DFT results

DFT-r2SCAN predicts that MnKTe2 (I-4m2) has a unit cell volume of 269.3 Å³, a number of formula units Z of 2 and a volume per atom of 33.66 Å³.
DFT-PBEsol gives matlockite-type SrFCl (P4/nmm) a unit cell volume of 116.3 Å³ and a number of atoms in the cell of 6.
DFT (LDA) gives Al2Mg4Y3 (C2/m) a unit cell volume of 411.9 Å³ and a number of formula units Z of 2.
PBE+D3(BJ) gives ZnCdMg2O4 (P4/mmm) a unit cell volume (8 atoms) of 86.10 Å³ and a volume per atom of 10.76 Å³.
DFT-r2SCAN predicts that Ni2LuGe2 (I4/mmm) has a unit cell volume (10 atoms) of 154.1 Å³.
optB86b-vdW gives InS (Fm-3m) a unit cell volume of 179.7 Å³ and a number of formula units Z of 4.
PET-OMAD-S (machine-learned potential) gives La4Mg3Ge (P4/mmm) a unit cell volume (8 atoms) of 229.0 Å³.
r²SCAN+rVV10 predicts that AgTaTe3 (Cmcm) has a unit cell volume of 513.8 Å³ and a number of formula units Z of 4.
DFT-HSE06 gives InAlAgLiS4 (I-4) a unit cell volume of 353.6 Å³ and a number of formula units Z of 2.
DFT-r2SCAN predicts that NaCl-type barium monoxide has a unit cell volume of 170.4 Å³ and a number of atoms in the cell of 8.
DFT (LDA) predicts that Nb2CN (Pmmn) has a unit cell volume of 85.03 Å³ and a number of formula units Z of 2.
DFT-HSE06 predicts that Al3CuNi2 (P-3m1) has a unit cell volume of 73.04 Å³ and a number of atoms in the cell of 6.
DFT-r2SCAN gives ScFeMnTe3 (P-6c2) a unit cell volume of 291.5 Å³, a number of formula units Z of 2 and a volume per atom of 24.29 Å³.
DFT-PBEsol predicts that BiSnIn (Cm) has a unit cell volume of 181.9 Å³, a number of atoms in the cell of 6 and a volume per atom of 30.32 Å³.
PET-OMAD-S (machine-learned potential) gives InAl2N2As (I-4m2) a unit cell volume of 187.4 Å³ and a number of formula units Z of 2.
DFT-PBEsol gives NiFe2Mn3 (P3m1) a unit cell volume (6 atoms) of 61.70 Å³.
DFT-PBEsol predicts that potassium lead chloride (P21/c) (remark: it relaxed far from the starting structure) has a unit cell volume (Z = 4) of 857.9 Å³.
DFT-HSE06 predicts that gallium(II) telluride (P63/mmc) has a unit cell volume of 265.9 Å³, a number of formula units Z of 4 and a volume per atom of 33.24 Å³.
DFT-r2SCAN gives InPt (C2/m) a unit cell volume (Z = 10) of 377.0 Å³.
DFT-PBEsol gives Cu3Ni (P4/mmm) a unit cell volume (Z = 1) of 44.11 Å³.
DFT-r2SCAN gives Ga2ZnLa2 (C2/m) a unit cell volume (Z = 4) of 492.8 Å³.
DFT-PBEsol gives yttrium tantalate (Pmn21) a unit cell volume (Z = 2) of 150.0 Å³.
vdW-DF2 predicts that B11 AgTi has a unit cell volume of 75.68 Å³ and a number of atoms in the cell of 4.
DFT-r2SCAN gives CoRhGe (Pnma) a unit cell volume of 155.8 Å³ and a number of atoms in the cell of 12.
DFT-PBEsol predicts that Ga2CuNi3Hf2 (P3m1) has a unit cell volume of 112.8 Å³ and a number of formula units Z of 1.
DFT-HSE06 gives Sn5C (P3m1) a unit cell volume of 170.8 Å³ and a number of formula units Z of 1.
DFT-r2SCAN gives In3CuP2S2 (Fmm2) a unit cell volume (Z = 4) of 753.9 Å³.
DFT (LDA) predicts that Pb3Ge2Se5 (R-3m) has a unit cell volume (hexagonal axes) of 736.6 Å³ and a number of formula units Z of 3.
DFT-r2SCAN predicts that Nb5In4CuO20 (P-1) has a unit cell volume (60 atoms) of 712.2 Å³.
r²SCAN+rVV10 gives BaNaHI (P4/nmm) a unit cell volume (8 atoms) of 269.1 Å³.
DFT-r2SCAN predicts that WSi3 (Pbcm) has a unit cell volume of 1183 Å³, a number of formula units Z of 20 and a volume per atom of 14.79 Å³.
DFT-r2SCAN gives ScPd (Pm-3m) a unit cell volume of 35.74 Å³ and a number of formula units Z of 1.